{"compound": "Cu3K3As2", "space_group": "R-3m, No. 166", "method": "DFT-HSE06", "theoretical band gap [eV]": 2.06}
{"compound": "Li3O3N", "space_group": "Amm2, No. 38", "method": "DFT-r2SCAN", "volume [Å³/atom]": 9.2}
{"compound": "VMnP", "space_group": "P-62m", "method": "DFT-r2SCAN", "formation energy [eV/atom]": -0.74}
{"compound": "NbZr2CoS6", "space_group": "P6_322, No. 182", "method": "DFT-r2SCAN", "largest atomic moment [μB]": 2.06, "magnetisation [T]": 0.00, "size of the spin polarisation at Fermi level [%]": 25, "lead of parallel spins over the best other order [meV per magnetic atom]": 80}
{"compound": "NbTaC2", "space_group": "P4/mmm, No. 123", "method": "PET-OMAD-S (machine-learned potential)", "shear modulus (Hill average) [GPa]": 142.4, "Young's modulus (Hill average) [GPa]": 367.1, "elastic constant C11 [GPa]": 471.3, "elastic constant C12 [GPa]": 264.6, "elastic constant C13 [GPa]": 132.9, "elastic constant C33 [GPa]": 603.0}
{"compound": "SrPb", "space_group": "Cmcm", "method": "DFT-PBEsol", "elastic Debye temperature [K]": 162.9}
{"compound": "Au2Tl2SiS4", "space_group": "Ibam, No. 72", "method": "DFT-r2SCAN", "density [g/cm³]": 7.17, "energy above competing phases [meV/atom]": 55, "cohesive energy [eV/atom]": 3.53}
{"compound": "3R-calcium disilicide", "space_group": "R-3m, No. 166", "system": "Ga_Si, -1.2% biaxial strain in the (0001) plane, 1/32 doping", "method": "DFT-r2SCAN", "density of states within about 0.4 eV of the Fermi level [states/eV per atom]": 0.145}